DFT results

Task: estimate the PBEsol+DMFT result for TiCu2Al (#225).
Answer: linear specific heat coefficient γ 4.612 mJ/(mol K²)

Q: What does PBEsol+DMFT give for SnVMoS6 (#156) (1 GPa)?
A: The linear specific heat coefficient γ is 25.605 mJ/(mol K²).

Q: What does PBEsol+DMFT give for Pt3Au3NiSn (Amm2) (on the lattice of Pd3Pt3NiSn)?
A: The linear specific heat coefficient γ is 21.760 mJ/(mol K²).

Task: estimate the PBEsol+DMFT result for MoW3 (#71) (ε_biax = -2% in the (010) plane).
Answer: linear specific heat coefficient γ 4.576 mJ/(mol K²)

Task: estimate the PBEsol+DMFT result for ZrNi2Si5 (#139).
Answer: linear specific heat coefficient γ 12.384 mJ/(mol K²)

Q: What does PBEsol+DMFT give for NiSn (P63/mmc)?
A: The linear specific heat coefficient γ is 2.942 mJ/(mol K²).

Q: What does PBEsol+DMFT give for TiZrVTe6 (Cm)?
A: The linear specific heat coefficient γ is 52.470 mJ/(mol K²).

Q: What does PBEsol+DMFT give for NiCu6 (#12)?
A: The linear specific heat coefficient γ is 8.386 mJ/(mol K²).